DFT results

La3PdGa5O14 (space group P321, no. 150), conduction electrons by r²SCAN+SOC (remark: The electrons are so heavy that they may hop rather than move in bands, which the calculation assumes) → thermoelectric power (TEP) at 900 K with doping of 1e+18 per cubic centimetre -809 μV/K, thermoelectric power (TEP) at 900 K with doping of 1e+19 per cubic centimetre -610 μV/K, thermoelectric power (TEP) at 900 K with doping of 1e+20 per cubic centimetre -412 μV/K, thermoelectric power (TEP) at 900 K with doping of 1e+21 per cubic centimetre -210 μV/K
Ba2CuScO4 (space group P4/mmm, no. 123), holes by r²SCAN+SOC → thermoelectric power (TEP) at 900 K with doping of 1e+18 per cubic centimetre 868 μV/K, thermoelectric power (TEP) at 900 K with doping of 1e+19 per cubic centimetre 670 μV/K, thermoelectric power (TEP) at 900 K with doping of 1e+20 per cubic centimetre 472 μV/K, thermoelectric power (TEP) at 900 K with doping of 1e+21 per cubic centimetre 273 μV/K
stannite CuZn2GaS4, conduction electrons by HSE06+SOC → thermoelectric power (TEP) at 900 K with doping of 1e+18 per cubic centimetre -436 μV/K, thermoelectric power (TEP) at 900 K with doping of 1e+19 per cubic centimetre -244 μV/K, thermoelectric power (TEP) at 900 K with doping of 1e+20 per cubic centimetre -92 μV/K
BaErCuS3 (space group Cmcm, no. 63), holes by hybrid DFT (HSE06) → thermoelectric power (TEP) at 900 K with doping of 1e+18 per cubic centimetre 704 μV/K, thermoelectric power (TEP) at 900 K with doping of 1e+19 per cubic centimetre 506 μV/K, thermoelectric power (TEP) at 900 K with doping of 1e+20 per cubic centimetre 313 μV/K, thermoelectric power (TEP) at 900 K with doping of 1e+21 per cubic centimetre 141 μV/K
La2Al4O9 (space group Pbam, no. 55), conduction electrons by r²SCAN+SOC → thermoelectric power (TEP) at 900 K with doping of 1e+18 per cubic centimetre -791 μV/K, thermoelectric power (TEP) at 900 K with doping of 1e+19 per cubic centimetre -592 μV/K, thermoelectric power (TEP) at 900 K with doping of 1e+20 per cubic centimetre -394 μV/K, thermoelectric power (TEP) at 900 K with doping of 1e+21 per cubic centimetre -195 μV/K
Cu3ScS3 (space group R-3, no. 148), holes by HSE06+SOC → thermoelectric power (TEP) at 900 K with doping of 1e+18 per cubic centimetre 719 μV/K, thermoelectric power (TEP) at 900 K with doping of 1e+19 per cubic centimetre 521 μV/K, thermoelectric power (TEP) at 900 K with doping of 1e+20 per cubic centimetre 326 μV/K, thermoelectric power (TEP) at 900 K with doping of 1e+21 per cubic centimetre 142 μV/K
Ag2AlBS4 (space group I-4, no. 82), holes by r²SCAN+SOC → thermoelectric power (TEP) at 900 K with doping of 1e+18 per cubic centimetre 790 μV/K, thermoelectric power (TEP) at 900 K with doping of 1e+19 per cubic centimetre 592 μV/K, thermoelectric power (TEP) at 900 K with doping of 1e+20 per cubic centimetre 395 μV/K, thermoelectric power (TEP) at 900 K with doping of 1e+21 per cubic centimetre 203 μV/K
CsSmS2 (space group P63/mmc, no. 194), conduction electrons by r²SCAN+SOC → thermoelectric power (TEP) at 900 K with doping of 1e+18 per cubic centimetre -663 μV/K, thermoelectric power (TEP) at 900 K with doping of 1e+19 per cubic centimetre -465 μV/K, thermoelectric power (TEP) at 900 K with doping of 1e+20 per cubic centimetre -270 μV/K, thermoelectric power (TEP) at 900 K with doping of 1e+21 per cubic centimetre -102 μV/K
Ag2HgSiSe2S2 (space group Fmm2, no. 42), holes by r²SCAN+SOC (remark: The undoped crystal's own electrons and holes change the coefficient by 10 μV/K or more up to 10¹⁸ per cm³ at 600 K and up to 10¹⁹ at 900 K, and the second set's often at heavier doping and lower temperature too. Those values, of which some even have their sign reversed, hang on the gap, and on giving electrons and holes the same relaxation time. r2SCAN usually makes a gap too narrow. HSE06 gives these bands a gap of 1.08 eV) → thermoelectric power (TEP) at 900 K with doping of 1e+18 per cubic centimetre -158 μV/K, thermoelectric power (TEP) at 900 K with doping of 1e+19 per cubic centimetre 221 μV/K, thermoelectric power (TEP) at 900 K with doping of 1e+20 per cubic centimetre 300 μV/K, thermoelectric power (TEP) at 900 K with doping of 1e+21 per cubic centimetre 136 μV/K
Ba2PO3N (space group Pnma, no. 62), holes by r²SCAN+SOC → thermoelectric power (TEP) at 900 K with doping of 1e+18 per cubic centimetre 773 μV/K, thermoelectric power (TEP) at 900 K with doping of 1e+19 per cubic centimetre 575 μV/K, thermoelectric power (TEP) at 900 K with doping of 1e+20 per cubic centimetre 377 μV/K, thermoelectric power (TEP) at 900 K with doping of 1e+21 per cubic centimetre 186 μV/K
Cd3Zn2TeSe4 (space group Imm2, no. 44), holes by HSE06+SOC → thermoelectric power (TEP) at 900 K with doping of 1e+18 per cubic centimetre 605 μV/K, thermoelectric power (TEP) at 900 K with doping of 1e+19 per cubic centimetre 408 μV/K, thermoelectric power (TEP) at 900 K with doping of 1e+20 per cubic centimetre 211 μV/K, thermoelectric power (TEP) at 900 K with doping of 1e+21 per cubic centimetre 47 μV/K
gallium(III) sulfide (Ga2S3) (space group Cm, no. 8), holes by HSE06+SOC → thermoelectric power (TEP) at 900 K with doping of 1e+18 per cubic centimetre 734 μV/K, thermoelectric power (TEP) at 900 K with doping of 1e+19 per cubic centimetre 536 μV/K, thermoelectric power (TEP) at 900 K with doping of 1e+20 per cubic centimetre 337 μV/K, thermoelectric power (TEP) at 900 K with doping of 1e+21 per cubic centimetre 142 μV/K
CsGeTaS5 (space group P-1, no. 2), holes by r²SCAN+SOC (remark: The undoped crystal's own electrons and holes change the coefficient by 10 μV/K or more up to 10¹⁸ per cm³ at 900 K, and the second set's often at heavier doping and lower temperature too. Those values hang on the gap, and on giving electrons and holes the same relaxation time. r2SCAN usually makes a gap too narrow. HSE06 gives these bands a gap of 1.70 eV) → thermoelectric power (TEP) at 900 K with doping of 1e+18 per cubic centimetre 470 μV/K, thermoelectric power (TEP) at 900 K with doping of 1e+19 per cubic centimetre 585 μV/K, thermoelectric power (TEP) at 900 K with doping of 1e+20 per cubic centimetre 391 μV/K, thermoelectric power (TEP) at 900 K with doping of 1e+21 per cubic centimetre 198 μV/K
magnesium niobate (MgNb2O6) (space group Pbcn, no. 60), conduction electrons by HSE06+SOC (remark: The electrons are so heavy that they may hop rather than move in bands, which the calculation assumes) → thermoelectric power (TEP) at 900 K with doping of 1e+18 per cubic centimetre -854 μV/K, thermoelectric power (TEP) at 900 K with doping of 1e+19 per cubic centimetre -656 μV/K, thermoelectric power (TEP) at 900 K with doping of 1e+20 per cubic centimetre -457 μV/K, thermoelectric power (TEP) at 900 K with doping of 1e+21 per cubic centimetre -260 μV/K
SnTa3S6 (space group P63/mcm, no. 193), conduction electrons by HSE06+SOC → thermoelectric power (TEP) at 900 K with doping of 1e+18 per cubic centimetre 28 μV/K, thermoelectric power (TEP) at 900 K with doping of 1e+19 per cubic centimetre 28 μV/K, thermoelectric power (TEP) at 900 K with doping of 1e+20 per cubic centimetre 29 μV/K, thermoelectric power (TEP) at 900 K with doping of 1e+21 per cubic centimetre 36 μV/K
ordered chalcopyrite zinc tin phosphide, holes by r²SCAN+SOC → thermoelectric power (TEP) at 900 K with doping of 1e+18 per cubic centimetre 676 μV/K, thermoelectric power (TEP) at 900 K with doping of 1e+19 per cubic centimetre 480 μV/K, thermoelectric power (TEP) at 900 K with doping of 1e+20 per cubic centimetre 285 μV/K, thermoelectric power (TEP) at 900 K with doping of 1e+21 per cubic centimetre 115 μV/K
CdSnSbP (space group Cc, no. 9), holes by r²SCAN+SOC (remark: The undoped crystal's own electrons and holes change the coefficient by 10 μV/K or more up to 10¹⁸ per cm³ at 600 K and up to 10¹⁹ at 900 K, and the second set's often at heavier doping and lower temperature too. Those values, of which some even have their sign reversed, hang on the gap, and on giving electrons and holes the same relaxation time. r2SCAN usually makes a gap too narrow. HSE06 gives these bands a gap of 0.56 eV) → thermoelectric power (TEP) at 900 K with doping of 1e+18 per cubic centimetre -78 μV/K, thermoelectric power (TEP) at 900 K with doping of 1e+19 per cubic centimetre 272 μV/K, thermoelectric power (TEP) at 900 K with doping of 1e+20 per cubic centimetre 232 μV/K, thermoelectric power (TEP) at 900 K with doping of 1e+21 per cubic centimetre 103 μV/K
CaAgBi (space group P63mc, no. 186), holes by HSE06+SOC → thermoelectric power (TEP) at 900 K with doping of 1e+18 per cubic centimetre -70 μV/K, thermoelectric power (TEP) at 900 K with doping of 1e+19 per cubic centimetre -64 μV/K, thermoelectric power (TEP) at 900 K with doping of 1e+20 per cubic centimetre -2 μV/K
TlNdSe2 (space group R-3m, no. 166), conduction electrons by r²SCAN+SOC → thermoelectric power (TEP) at 900 K with doping of 1e+18 per cubic centimetre -744 μV/K, thermoelectric power (TEP) at 900 K with doping of 1e+19 per cubic centimetre -547 μV/K, thermoelectric power (TEP) at 900 K with doping of 1e+20 per cubic centimetre -349 μV/K, thermoelectric power (TEP) at 900 K with doping of 1e+21 per cubic centimetre -158 μV/K
rubidium tetracyanoplatinate (Rb2Pt(CN)4) (space group Imma, no. 74), conduction electrons by r²SCAN+SOC → thermoelectric power (TEP) at 900 K with doping of 1e+18 per cubic centimetre -652 μV/K, thermoelectric power (TEP) at 900 K with doping of 1e+19 per cubic centimetre -454 μV/K, thermoelectric power (TEP) at 900 K with doping of 1e+20 per cubic centimetre -260 μV/K, thermoelectric power (TEP) at 900 K with doping of 1e+21 per cubic centimetre -74 μV/K
potassium cuprate(III) (KCuO2) (space group Cmcm, no. 63), conduction electrons by HSE06+SOC → thermoelectric power (TEP) at 900 K with doping of 1e+18 per cubic centimetre -810 μV/K, thermoelectric power (TEP) at 900 K with doping of 1e+19 per cubic centimetre -612 μV/K, thermoelectric power (TEP) at 900 K with doping of 1e+20 per cubic centimetre -414 μV/K, thermoelectric power (TEP) at 900 K with doping of 1e+21 per cubic centimetre -223 μV/K
RhIn3 (space group P42/mnm, no. 136), holes by HSE06+SOC → thermoelectric power (TEP) at 900 K with doping of 1e+18 per cubic centimetre -10 μV/K, thermoelectric power (TEP) at 900 K with doping of 1e+19 per cubic centimetre -10 μV/K, thermoelectric power (TEP) at 900 K with doping of 1e+20 per cubic centimetre -10 μV/K, thermoelectric power (TEP) at 900 K with doping of 1e+21 per cubic centimetre -15 μV/K
MgAl2Se4 (space group I-4, no. 82), holes by HSE06+SOC → thermoelectric power (TEP) at 900 K with doping of 1e+18 per cubic centimetre 800 μV/K, thermoelectric power (TEP) at 900 K with doping of 1e+19 per cubic centimetre 602 μV/K, thermoelectric power (TEP) at 900 K with doping of 1e+20 per cubic centimetre 404 μV/K, thermoelectric power (TEP) at 900 K with doping of 1e+21 per cubic centimetre 212 μV/K
holmium orthovanadate (HoVO4) (space group I41/amd, no. 141), conduction electrons by r²SCAN+SOC → thermoelectric power (TEP) at 900 K with doping of 1e+18 per cubic centimetre -662 μV/K, thermoelectric power (TEP) at 900 K with doping of 1e+19 per cubic centimetre -464 μV/K, thermoelectric power (TEP) at 900 K with doping of 1e+20 per cubic centimetre -270 μV/K, thermoelectric power (TEP) at 900 K with doping of 1e+21 per cubic centimetre -104 μV/K
n = 2 Ruddlesden–Popper Sr3Ti2O7, conduction electrons by r²SCAN+SOC → thermoelectric power (TEP) at 900 K with doping of 1e+18 per cubic centimetre -651 μV/K, thermoelectric power (TEP) at 900 K with doping of 1e+19 per cubic centimetre -453 μV/K, thermoelectric power (TEP) at 900 K with doping of 1e+20 per cubic centimetre -257 μV/K, thermoelectric power (TEP) at 900 K with doping of 1e+21 per cubic centimetre -81 μV/K
molybdenum trioxide-II (space group P21/m, no. 11), holes by r²SCAN+SOC → thermoelectric power (TEP) at 900 K with doping of 1e+18 per cubic centimetre 788 μV/K, thermoelectric power (TEP) at 900 K with doping of 1e+19 per cubic centimetre 590 μV/K, thermoelectric power (TEP) at 900 K with doping of 1e+20 per cubic centimetre 392 μV/K, thermoelectric power (TEP) at 900 K with doping of 1e+21 per cubic centimetre 198 μV/K
YBiTeO6 (space group P-31c, no. 163), conduction electrons by r²SCAN+SOC → thermoelectric power (TEP) at 900 K with doping of 1e+18 per cubic centimetre -706 μV/K, thermoelectric power (TEP) at 900 K with doping of 1e+19 per cubic centimetre -509 μV/K, thermoelectric power (TEP) at 900 K with doping of 1e+20 per cubic centimetre -316 μV/K, thermoelectric power (TEP) at 900 K with doping of 1e+21 per cubic centimetre -136 μV/K
Dy2NiAs2 (space group P63/mmc), electrons by hybrid DFT (HSE06) → thermoelectric power (TEP) at 900 K with doping of 1e+18 per cubic centimetre -25 μV/K, thermoelectric power (TEP) at 900 K with doping of 1e+19 per cubic centimetre -25 μV/K, thermoelectric power (TEP) at 900 K with doping of 1e+20 per cubic centimetre -27 μV/K, thermoelectric power (TEP) at 900 K with doping of 1e+21 per cubic centimetre -37 μV/K